{"formula": "HgO", "sg": "P3221", "xc": "r2SCAN+rVV10", "average on-site IFC (Hg) [N/m]": 210, "average on-site IFC (O) [N/m]": 164}
{"formula": "hexagonal Rb2 Te2", "sg": "P-62m", "xc": "r2SCAN+rVV10", "average on-site IFC (Rb) [N/m]": 27, "average on-site IFC (Te) [N/m]": 60}
{"formula": "rhombohedral I6 O18 Ti1 Tl2", "sg": "R-3", "xc": "r²SCAN", "average on-site IFC (Tl) [N/m]": 27, "average on-site IFC (Ti) [N/m]": 305, "average on-site IFC (I) [N/m]": 573, "average on-site IFC (O) [N/m]": 206}
{"formula": "hexagonal Ca1 O1 S1 Zn1", "sg": "P6₃mc", "xc": "r²SCAN", "average on-site IFC (Ca) [N/m]": 118, "average on-site IFC (Zn) [N/m]": 138, "average on-site IFC (O) [N/m]": 163, "average on-site IFC (S) [N/m]": 127}
{"formula": "trigonal H6 Na1 Rb2 Rh1", "sg": "P-3m1", "xc": "r²SCAN", "average on-site IFC (Rb) [N/m]": 29, "average on-site IFC (Na) [N/m]": 53, "average on-site IFC (Rh) [N/m]": 431, "average on-site IFC (H) [N/m]": 75}
{"formula": "Sr6CdZr(BO3)6", "sg": "R-3", "xc": "r²SCAN", "average on-site IFC (Sr) [N/m]": 111, "average on-site IFC (Cd) [N/m]": 126, "average on-site IFC (Zr) [N/m]": 419, "average on-site IFC (B) [N/m]": 612, "average on-site IFC (O) [N/m]": 298}
{"formula": "C12H16AgBF4N4O2", "sg": "P-4", "xc": "r2SCAN+rVV10", "average on-site IFC (Ag) [N/m]": 52, "average on-site IFC (B) [N/m]": 595, "average on-site IFC (C) [N/m]": 840, "average on-site IFC (O) [N/m]": 458, "average on-site IFC (N) [N/m]": 681, "average on-site IFC (H) [N/m]": 226}
{"formula": "monoclinic Ca1 O3 S1", "sg": "P2₁/c", "xc": "r²SCAN", "average on-site IFC (Ca) [N/m]": 115, "average on-site IFC (S) [N/m]": 746, "average on-site IFC (O) [N/m]": 281}
{"formula": "hexagonal Be2 Ru1", "sg": "P6₃/mmc", "xc": "r²SCAN", "average on-site IFC (Ru) [N/m]": 195, "average on-site IFC (Be) [N/m]": 150}
{"formula": "tetragonal F1 Mn1 O3 Sr2", "sg": "P4/nmm", "xc": "r2SCAN+U", "average on-site IFC (Sr) [N/m]": 122, "average on-site IFC (Mn) [N/m]": 335, "average on-site IFC (O) [N/m]": 165, "average on-site IFC (F) [N/m]": 44}
{"formula": "hexagonal O6 Rb1 Sc1 Se2", "sg": "P6₃mc", "xc": "r²SCAN", "average on-site IFC (Rb) [N/m]": 37, "average on-site IFC (Sc) [N/m]": 238, "average on-site IFC (Se) [N/m]": 565, "average on-site IFC (O) [N/m]": 223}
{"formula": "orthorhombic Cd1 Mg3 O4", "sg": "Pmmm", "xc": "r²SCAN", "average on-site IFC (Mg) [N/m]": 151, "average on-site IFC (Cd) [N/m]": 212, "average on-site IFC (O) [N/m]": 166}
{"formula": "monoclinic Ge1 Te4 Y2", "sg": "C2/m", "xc": "r2SCAN+rVV10", "average on-site IFC (Y) [N/m]": 98, "average on-site IFC (Ge) [N/m]": 38, "average on-site IFC (Te) [N/m]": 77}
{"formula": "rhombohedral Bi2 Ge2 Te5", "sg": "R3m", "xc": "r2SCAN+rVV10", "average on-site IFC (Bi) [N/m]": 78, "average on-site IFC (Ge) [N/m]": 66, "average on-site IFC (Te) [N/m]": 73}
{"formula": "hexagonal In2 S3", "sg": "P6₁", "xc": "r2SCAN+rVV10", "average on-site IFC (In) [N/m]": 155, "average on-site IFC (S) [N/m]": 126}
{"formula": "hexagonal Bi3 Cu1 Zr5", "sg": "P6₃/mcm", "xc": "r²SCAN", "average on-site IFC (Zr) [N/m]": 133, "average on-site IFC (Cu) [N/m]": 80, "average on-site IFC (Bi) [N/m]": 147}
{"formula": "Ba2Cu2NiF12", "sg": "P-1", "xc": "r2SCAN+U", "average on-site IFC (Ba) [N/m]": 80, "average on-site IFC (Cu) [N/m]": 394, "average on-site IFC (Ni) [N/m]": 273, "average on-site IFC (F) [N/m]": 112}
{"formula": "tetragonal Mg14 Ni1 O16 Sr1", "sg": "P4/mmm", "xc": "r2SCAN+U", "average on-site IFC (Sr) [N/m]": 337, "average on-site IFC (Mg) [N/m]": 169, "average on-site IFC (Ni) [N/m]": 193, "average on-site IFC (O) [N/m]": 183}
{"formula": "tetragonal Li6 O7 Si2", "sg": "P-42₁m", "xc": "r²SCAN", "average on-site IFC (Li) [N/m]": 77, "average on-site IFC (Si) [N/m]": 754, "average on-site IFC (O) [N/m]": 296}
{"formula": "hexagonal Cd(OH)₂", "xc": "r2SCAN+rVV10", "average on-site IFC (Cd) [N/m]": 148, "average on-site IFC (O) [N/m]": 357, "average on-site IFC (H) [N/m]": 279}
{"formula": "hexagonal Ga1 Hf5 Sb3", "sg": "P6₃/mcm", "xc": "r²SCAN", "average on-site IFC (Hf) [N/m]": 158, "average on-site IFC (Ga) [N/m]": 167, "average on-site IFC (Sb) [N/m]": 159}
{"formula": "monoclinic Cr1 Mn1 O6 Sc2", "sg": "P2₁/c", "xc": "r2SCAN+U", "average on-site IFC (Mn) [N/m]": 338, "average on-site IFC (Sc) [N/m]": 234, "average on-site IFC (Cr) [N/m]": 369, "average on-site IFC (O) [N/m]": 211}
{"formula": "rhombohedral S4 Sc5 Se1", "sg": "R-3m", "xc": "r²SCAN", "average on-site IFC (Sc) [N/m]": 91, "average on-site IFC (Se) [N/m]": 124, "average on-site IFC (S) [N/m]": 151}
{"formula": "BaMgZnS3", "sg": "Cmcm", "xc": "r²SCAN", "average on-site IFC (Ba) [N/m]": 65, "average on-site IFC (Mg) [N/m]": 65, "average on-site IFC (Zn) [N/m]": 119, "average on-site IFC (S) [N/m]": 102}